Computed values

| Crystal | Symmetry | Method | Remark | Result |
|---|---|---|---|---|
| Ta₂Ru | Fmmm | DFT (LDA) | - | volume of the unit cell (12 atoms) 190.1 Å³ |
| HfIrRh2 | P4/mmm | rev-vdW-DF2 | - | cell volume (4 atoms) 60.54 Å³; volume per atom 15.13 Å³ |
| WMoSi₄ | P4/mmm | PET-OMAD-S (machine-learned potential) | - | conventional cell volume 79.95 Å³; number of formula units Z 1 |
| AlGa₂PAs₂ | C2/m | DFT-PBEsol | - | cell volume 213.5 Å³; number of atoms in the cell 12 |
| BaMn₂PbGe | Cmcm | DFT-PBEsol | not the ground state | cell volume 470.5 Å³; number of atoms in the cell 20 |
| TiWAl₆ | C2/m | EAM (force field) | doubtful: it relaxed to a cell whose proportions differ from the given one's by over 8% | conventional cell volume 269.2 Å³; number of atoms in the cell 16 |
| Cd₄As₂Br₃ | Pa3̄ | r²SCAN+D4 | - | volume of the unit cell (Z = 8) 2033 Å³ |
| GaAlO3 | Pna21 | DFT-r2SCAN | - | volume of the unit cell 380.4 Å³; number of atoms in the cell 40 |
| ScGaO₃ | C2/c | SevenNet-l3i5 (machine-learned potential) | - | conventional cell volume 485.2 Å³; number of atoms in the cell 40 |
| Pb2ScSbO6 | Amm2 | RPBE | - | unit cell volume 294.0 Å³; number of atoms in the cell 20 |
| HgZnO₂ | R3̄m | DFT-r2SCAN | - | volume of the conventional unit cell (hexagonal axes) 161.4 Å³; number of formula units Z 3; volume per atom 13.45 Å³ |
| TeSeO₄ | P2₁ | r²SCAN+rVV10 | - | unit cell volume 168.8 Å³; number of formula units Z 2 |
| HfRh₃B | Pm3̄m | DFT-PBEsol | - | cell volume (5 atoms) 67.85 Å³ |
| ScHfNi₂Sb₂ | I4̄2d | DFT-r2SCAN | - | unit cell volume (24 atoms) 448.1 Å³ |
| B2 WMo | Pm-3m | optB88-vdW | - | conventional cell volume 32.08 Å³; number of formula units Z 1 |
| KBeAs | P-6m2 | DFT-PBEsol | - | conventional cell volume 66.55 Å³; number of atoms in the cell 3 |
| CoNi₂Si₆ | Cmmm | PET-OMat-S (machine-learned potential) | - | volume of the conventional unit cell (Z = 4) 469.5 Å³ |
| Ba2MgS2I2 | I4/mmm | DFT-r2SCAN | - | volume of the conventional unit cell (Z = 2) 449.1 Å³; volume per atom 32.08 Å³ |
| SnZn₄O₅ | Imm2 | MACE-MPA-0 (machine-learned potential) | - | unit cell volume 272.9 Å³; number of atoms in the cell 20 |
| Ni₇Cu₂ | I4/mmm | DFT-r2SCAN | - | volume of the unit cell (18 atoms) 192.6 Å³; volume per atom 10.70 Å³ |
| EuZn3In | I4mm | DFT-HSE06 | - | conventional cell volume (10 atoms) 223.8 Å³ |
| indium tellurate | P321 | DFT-r2SCAN | - | cell volume V (27 atoms) 334.0 Å³ |
| Ga3AlO6 | Cm | MACE-MPA-0+D3(BJ) (machine-learned potential) | - | volume of the unit cell 206.8 Å³; number of formula units Z 2 |
| Co3PdNi | Cmcm | DFT-PBEsol | - | conventional cell volume 228.0 Å³; number of atoms in the cell 20 |